Calculated properties

SnPuLiCl₆ [#163] / r²SCAN+rVV10 / E above hull 62 meV per atom / cohesive energy of the solid 3.79 eV per atom / mass per unit volume 4.03 g/cm^3 / E_form (SOC) -1.919 eV per atom
Al₅Cu₂Hf [#139] / r2SCAN meta-GGA / unsigned quadrupole coupling constant (QCC) of Cu 5.06 MHz / highest Cu NQR frequency 2.53 MHz
MnGa(AsO4)2 [C2/c] / HSE06 hybrid DFT / bulk modulus K at the HSE06 level 21 GPa / G 15.6 GPa / modulus of elasticity (HSE06) 38 GPa / isotropic aggregate Poisson's ratio 0.205
Sb₅₀Te₅₀ glass / r²SCAN+rVV10 (remark: a learned potential made the glass; its conductivities tend to be high) / Cahill-Pohl lower limit to the thermal conductivity at room temperature 0.23 W m-1 K-1 / high-temperature minimum thermal conductivity (Cahill model) 0.23 W m-1 K-1 / longitudinal sound velocity 2.20 km/s / transverse acoustic velocity 1.15 km/s
FeSc₃ [#71] / r2SCAN meta-GGA / net spin moment 0.00 μ_B/atom
V₂O₃F₃ [#1] / r²SCAN+U / E above hull 14 meV per atom / mass per unit volume 3.49 g/cm^3
Pb₃Cl₂Br₄ [#164], fixed Sn₃Cl₂Br₄ cell / HSE06 hybrid DFT / computed electronic band gap 3.51 eV
Cr₄ZrSc [#119] / r2SCAN meta-GGA / PDOS(EF) of scandium 3d orbitals per eV per atom of Sc 1.25 / PDOS(EF) of zirconium 4d orbitals per eV per atom of Zr 1.35 / PDOS(EF) of chromium 3d orbitals per eV per atom of Cr 0.74
C15H19NO [P-1] / r²SCAN+rVV10 / second-order elastic constant C24 2.3 GPa / second-order elastic constant C25 1.9 GPa / second-order elastic constant C26 1.6 GPa / second-order elastic constant C34 -1.6 GPa / second-order elastic constant C35 2.1 GPa / second-order elastic constant C36 -0.8 GPa
Ti₃AlN(100) (Pm3̄m) on a Be(0001) (P6₃/mmc) substrate / r²SCAN+rVV10 / ideal work of separation (W_sep) 3.21 J m⁻² / closest atomic contact across the interface 2.38 Å / ΔΦ (Ti₃AlN relative to Be) -1.22 eV
InGe₂As [#25] / r²SCAN+rVV10 / G 38 GPa / elastic modulus (E) 95 GPa
SnIr₅Mg₂B₂ [#127], Mössbauer hyperfine parameters of 119Sn / r2SCAN meta-GGA / tin isomer shift referenced to SnO₂ or CaSnO₃ 1.11 mm/s / tin quadrupole splitting Δ -1.06 mm/s / principal component of the electric field gradient at the tin site 12.8 ×10²¹ V/m² / EFG asymmetry (Sn) 0.00
InKBr₃ [#146], fixed KInCl₃ cell / GW (G₀W₀@r²SCAN) / computed direct band gap 2.915 eV
CrN [Pmmn] / r2SCAN meta-GGA / second-order elastic constant C11 239 GPa / second-order elastic constant C12 103 GPa / second-order elastic constant C13 91.0 GPa / second-order elastic constant C22 269 GPa / second-order elastic constant C23 114 GPa / second-order elastic constant C33 178 GPa
Al₈AgCa₃ [#160] / r2SCAN meta-GGA / Ag 4d PDOS per atom integrated over occupied states 9.8 / centroid of the occupied Ag 4d PDOS (EF = 0) -5.12 eV / Al 3p PDOS per atom integrated over occupied states 2.5 / centroid of the occupied Al 3p PDOS (EF = 0) -3.12 eV
Sc2NiAl [P4/mmm] / r2SCAN meta-GGA / mass per unit volume 4.167 g/cm^3 / average nearest-neighbour interatomic distance 2.787 Å / lattice parameter a 3.226 Å / unit cell dimension c 6.725 Å / mean bond length between the Ni site and its 8 nearest neighbours 2.737 Å
AuRbF₆ [#148], conduction-band electrons / r²SCAN+SOC (remark: The electrons are so heavy that they may hop rather than move in bands, which the calculation assumes) / maximum power factor per unit relaxation time (PF/τ) at room temperature 16 ×10¹⁰ W/(m K² s) / maximum power factor per unit relaxation time (PF/τ) at 600 K 12 ×10¹⁰ W/(m K² s) / maximum power factor per unit relaxation time (PF/τ) at 900 K 9.2 ×10¹⁰ W/(m K² s)
Pd₂Rb₄SeS₃ [#8] / MACE-MPA-0 (machine-learned potential) / E_f -0.88 eV per atom
InScLuMg [#216] / WC / near-Fermi-level density of states (DOS, window half-width ≈ 0.2 eV) 0.777 states/eV per atom / Fermi velocity averaged over the Fermi surface 3.007 10⁵ m/s
Zn₄Cd₂S₂TeSe₃ [#5] / r2SCAN meta-GGA / lowest zone-centre optic mode frequency (negative when imaginary) 52.87 cm⁻¹ / mean electronic dielectric constant ε∞ 6.416 / mean long-wavelength refractive index 2.533
ZnCu₃F₈ [#8] / r²SCAN+U / E above hull 77 meV per atom / mass per unit volume 4.25 g/cm^3
lanthanum oxide [#167], conduction-band electrons / r²SCAN+SOC / thermopower S with 1e+18 carriers/cm³ at 900 K -638 μV K⁻¹ / thermopower S with 1e+19 carriers/cm³ at 900 K -442 μV K⁻¹ / thermopower S with 1e+20 carriers/cm³ at 900 K -258 μV K⁻¹ / thermopower S with 1e+21 carriers/cm³ at 900 K -140 μV K⁻¹
Nb2Cr3Si [P63/mmc] / r2SCAN meta-GGA / reflectivity (450 nm) 59 % / reflectivity (550 nm) 60 % / reflectivity (633 nm) 62 % / reflectivity (650 nm) 62 %
MoNa₂O₂F₄ [#14] / r2SCAN meta-GGA / maximum phonon frequency 1023 cm⁻¹ / ωLO,max at Γ 1023 cm⁻¹ / first moment of the normalized phonon density of states 302 cm⁻¹ / TD derived from the average phonon frequency 579 K / largest phonon DOS gap 308 cm⁻¹ / energy of zero-point lattice vibrations 56.1 meV per atom